Computed values

DFT (PBEsol) run on cubic Ba (No. 229) finished: conventional cell volume (2 atoms) = 116.1 Å³
DFT-LDA run on Cs2KAlCl6 (Fm-3m) finished: conventional cell volume = 1092 Å³, number of atoms in the cell = 40
PET-OMat-S (machine-learned potential) run on trigonal Ir2Ag3Cu11 (No. 156) finished: conventional cell volume = 214.9 Å³, number of formula units Z = 1
DFT (r2SCAN) run on monoclinic Mg5Cd2In5 (No. 12) finished: conventional cell volume (24 atoms) = 548.4 Å³, volume per atom = 22.85 Å³
hybrid DFT (HSE06) run on monoclinic FeVO3(OH) (No. 9) finished: conventional cell volume (Z = 4) = 252.8 Å³, volume per atom = 9.030 Å³
hybrid DFT (HSE06) run on trigonal SrCo2P2 (No. 154) finished: conventional cell volume = 237.6 Å³, number of formula units Z = 3
rVV10 run on monoclinic Sn2Ge2TeS5 (No. 4) finished: conventional cell volume = 548.3 Å³, number of formula units Z = 2
PET-OMat-S (machine-learned potential) run on AlSb (F-43m) finished: conventional cell volume = 241.8 Å³, number of atoms in the cell = 8
HISS run on Ba2CaSbBr2Cl (P4/mmm) finished: conventional cell volume = 281.9 Å³, number of atoms in the cell = 7
PET-OMAD-S (machine-learned potential) run on tetragonal LiYS2 (No. 141) finished: conventional cell volume (Z = 4) = 317.6 Å³
DFT (r2SCAN) run on rhombohedral BaIr (No. 166) (remark: doubtful: the run may have ended in a false, metastable or unconverged electronic or spin state) finished: conventional cell volume (hexagonal axes, 12 atoms) = 440.3 Å³
DFT (r2SCAN) run on hexagonal SiO2 (No. 181) finished: conventional cell volume (9 atoms) = 123.0 Å³, volume per atom = 13.67 Å³